{"formula": "Ag2Au2Ga3", "sg": "C2/m", "xc": "r²SCAN", "Drude plasma frequency [eV]": 5.68, "rms band velocity at the Fermi level [×10⁵ m/s]": 9.48, "ρ0 × λ [×10⁻¹⁶ Ω m²]": 15.7, "smallest principal plasma frequency [eV]": 4.23, "largest principal plasma frequency [eV]": 6.88, "resistivity scaling figure of merit ρλ for the best axis [×10⁻¹⁶ Ω m²]": 11.7}
{"formula": "V4Cr2Ge3C3", "sg": "C2/c", "xc": "r²SCAN", "V 3d projected DOS at the Fermi level (states/eV per V atom)": 1.08, "Cr 3d projected DOS at the Fermi level (states/eV per Cr atom)": 1.01, "Ge 4s projected DOS at the Fermi level (states/eV per Ge atom)": 0.043, "Ge 4p projected DOS at the Fermi level (states/eV per Ge atom)": 0.21, "C 2p projected DOS at the Fermi level (states/eV per C atom)": 0.085}
{"formula": "film of CoB(210) (Pnma) on Cu(100) (Fm-3m), lattice match 3", "xc": "r2SCAN+rVV10", "interfacial work of separation [J/m2]": 3.39, "shortest distance across the interface [Å]": 2.00, "Φ(CoB) − Φ(Cu) [eV]": 0.849}
{"formula": "Ca2Rh3IrGe4", "sg": "P-4m2", "xc": "HSE06", "calculated bandgap energy [eV]": 0.00}
{"formula": "copper selenate (CuSeO4)", "sg": "P2_1/m", "xc": "r²SCAN", "E_f [eV/atom]": -0.68, "lab value": "CuSeO4 (phase not stated): formation enthalpy = -114.36 kcal/mol, or -0.82652 eV/atom (298 K)"}
{"formula": "Sc2SSeH2", "sg": "P-3m1", "xc": "GGA-PBEsol", "electron effective mass [m₀]": 0.24}
{"formula": "KAgCdSe2", "sg": "Cmme", "xc": "HSE06", "calculated smallest valence-to-conduction band separation at the same k-point [eV]": 2.41, "calculated band gap with SOC [eV]": 2.17}
{"formula": "AgInTeSe", "sg": "Pc", "case": "P1 order with 50% unlike pairs", "xc": "GGA-PBEsol", "volume per atom [Å³ per atom]": 30.1}
{"formula": "Ca2(Se2O5)(SeO3)", "sg": "P-1", "case": "O vacancy (V_O), 2i site, fractional coordinates 0.25, 0.07, 0.96, growth regime where this defect forms most readily", "xc": "r2SCAN with HSE06 band edges", "remark": "further charges may be stable", "defect formation energy ΔHD,q (q = +2, EF = EV) [eV]": -2.12, "defect formation energy ΔHD,q (q = +1, EF = EV) [eV]": -0.80, "defect formation energy ΔHD,q (q = 0, EF = EV) [eV]": 1.27}
{"formula": "V3Mo3Si2", "sg": "R32", "case": "1/1 superlattice", "xc": "LDA", "density of electronic states g(E) within roughly 0.4 eV on either side of the Fermi level [states/eV per atom]": 0.518}
{"formula": "La6Ge2SeS3", "sg": "C2", "xc": "GGA-PBEsol", "volume per atom [Å³ per atom]": 26.7}
{"formula": "La2Pd6Ge", "sg": "C2/m", "xc": "r²SCAN", "remark": "metallic, and in good metals electrons carry most of the heat", "Pugh's ratio B/G": 3.66, "speed of longitudinal sound waves [km s⁻¹]": 4.17, "S-wave velocity VS [km s⁻¹]": 1.86, "mean acoustic wave velocity [km s⁻¹]": 2.10, "Debye temperature [K]": 235, "minimum lattice thermal conductivity [W/m-K]": 0.62}
{"formula": "calcium titanium silicate (CaTiSiO5)", "sg": "C2/c", "case": "H at an interstitial site (H_i)", "xc": "r2SCAN with HSE06 band edges", "remark": "further charges may be stable", "zero-phonon line (ZPL) for hole capture at q = 0 [eV]": 3.89, "Franck–Condon shift for hole capture at charge 0 [eV]": 0.96, "average phonon energy for hole capture in charge state 0 [meV]": 94, "Huang–Rhys factor (lower bound) for hole capture in the 0 charge state": 10.3, "classical hole capture barrier (q = 0) [eV]": 2.23, "vertical emission energy for radiative hole capture by the 0 state [eV]": 2.93}
{"formula": "InGa2Al2As5", "sg": "I-4m2", "case": "+3% [110] uniaxial strain, lateral dimensions fixed", "xc": "HSE06", "minimum optical phonon frequency ω_min at the Γ point (imaginary modes negative) [cm⁻¹]": 56.10}
{"formula": "calcium selenogallate (CaGa2Se4)", "sg": "I422", "case": "Se-on-Ga antisite (Se_Ga), in the growth environment that most promotes this defect", "xc": "r2SCAN+rVV10 with HSE06 band edges", "remark": "further charges may be stable", "defect formation energy ΔHD,q (q = +3, EF = EV) [eV]": 0.73, "defect formation energy ΔHD,q (q = +2, EF = EV) [eV]": 0.75, "defect formation energy ΔHD,q (q = +1, EF = EV) [eV]": 0.79, "defect formation energy ΔHD,q (q = 0, EF = EV) [eV]": 1.74, "defect formation energy ΔHD,q (q = -1, EF = EV) [eV]": 3.18, "defect formation energy ΔHD,q (q = -2, EF = EV) [eV]": 5.10}
{"formula": "NiBi2F8", "case": "neutral F vacancy (V_F) (next to 2 Ni) in a sheet, supercell of 33 atoms", "xc": "LDA+U", "remark": "doubtful", "IP [eV]": 5.28}
{"formula": "MnAlCr4S8", "sg": "F-43m", "case": "absolute temperature 300 K", "xc": "r²SCAN", "wavenumber below which vibrational modes carry 50% of the heat current [cm⁻¹]": 55, "wavenumber below which vibrational modes carry 90% of the heat current [cm⁻¹]": 161}
{"formula": "Sc2Rh4ZnGa", "sg": "P4/mmm", "xc": "GGA-PBEsol", "minimum optical phonon frequency ω_min at the Γ point (imaginary modes negative) [cm⁻¹]": 105.5, "ρab (phonon-limited, 300 K) [μΩ cm]": 10.24, "ρph(300 K) along c [μΩ cm]": 10.00, "electron-phonon coupling constant λ": 0.161, "electron MFP at 300 K [nm]": 16.02}
{"formula": "MgScGaS4", "sg": "Imma", "xc": "r²SCAN", "stiffness matrix element C11 [GPa]": 141, "stiffness matrix element C12 [GPa]": 43.4, "stiffness matrix element C13 [GPa]": 64.6, "stiffness matrix element C22 [GPa]": 146, "stiffness matrix element C23 [GPa]": 59.8, "stiffness matrix element C33 [GPa]": 122}
{"formula": "Ba2SiS4", "sg": "Ama2", "case": "on the lattice of Sr2SiS4", "xc": "GGA-PBEsol", "electron effective mass [m₀]": 0.85}
{"formula": "Na2BePH", "sg": "P2_1/m", "xc": "r²SCAN", "m* of holes at 7° from the normal to (100) [m₀]": 0.74, "hole effective mass along b [m₀]": 2.0, "effective mass of holes at 7° to the c-axis [m₀]": 3.0}
{"formula": "YbNi2F8", "sg": "C2", "xc": "HSE06", "calculated smallest valence-to-conduction band separation at the same k-point [eV]": 2.03}
{"formula": "Sr4CaO5", "sg": "I4/m", "case": "p-type carriers", "xc": "HSE06 + spin-orbit coupling", "Seebeck coefficient α for a doping density of 1e+18/cm³ at 900 K [μV/K]": 878, "Seebeck coefficient α for a doping density of 1e+19/cm³ at 900 K [μV/K]": 680, "Seebeck coefficient α for a doping density of 1e+20/cm³ at 900 K [μV/K]": 482, "Seebeck coefficient α for a doping density of 1e+21/cm³ at 900 K [μV/K]": 288}
{"formula": "brannerite UTi2O6", "xc": "HSE06", "calculated bandgap energy [eV]": 2.21}
{"formula": "K2CdUTe4", "sg": "P2/m", "xc": "r2SCAN+rVV10", "E_f [eV/atom]": -1.00}
{"formula": "CoTiWO6(2-1-14)", "sg": "P-31c", "case": "a half layer of O termination above O, a half layer of O and CoTiW, from the bulk band edges", "xc": "r2SCAN+U", "CBM depth below vacuum [eV]": 5.23}
{"formula": "YNi deposited on F-terminated diamond(100)", "xc": "r2SCAN with HSE06 band edges", "remark": "this method failed its lab check", "barrier height ΦBn [eV]": 2.30, "barrier height ΦBp [eV]": 3.00}
{"formula": "KInPuCl5", "sg": "P-1", "xc": "r2SCAN+U", "mean Bader atomic volume of potassium [Å^3]": 21.9, "mean Bader atomic volume of indium [Å^3]": 36.0, "mean Bader atomic volume of plutonium [Å^3]": 20.6, "mean Bader atomic volume of chlorine [Å^3]": 35.5}
{"formula": "Tl2Cu3(SeO3)6", "sg": "P-1", "xc": "r2SCAN+U", "magnetic moment per atom [μB/atom]": 0.00}
{"formula": "Ca4Hf4O11", "sg": "Pm", "case": "electrons in the conduction band", "xc": "HSE06 + spin-orbit coupling", "Seebeck coefficient α for a doping density of 1e+18/cm³ at 900 K [μV/K]": -660, "Seebeck coefficient α for a doping density of 1e+19/cm³ at 900 K [μV/K]": -463, "Seebeck coefficient α for a doping density of 1e+20/cm³ at 900 K [μV/K]": -270, "Seebeck coefficient α for a doping density of 1e+21/cm³ at 900 K [μV/K]": -116}
{"formula": "lithium calcium germanate (Li2CaGeO4)", "sg": "I-42m", "xc": "r²SCAN", "one-dimensional rms displacement of Li atoms at 298 K [Å]": 0.102, "one-dimensional rms displacement of Ca atoms at 298 K [Å]": 0.089, "one-dimensional rms displacement of Ge atoms at 298 K [Å]": 0.066, "one-dimensional rms displacement of O atoms at 298 K [Å]": 0.087}
{"formula": "C7H7NO6Sr", "sg": "P-1", "case": "C vacancy (V_C), 2i, frac. coords. 0.18 0.68 0.91, atomic μ fixed by the host's decomposition phases", "xc": "r2SCAN+rVV10 with HSE06 band edges", "defect formation energy at mid-gap [eV]": 1.16}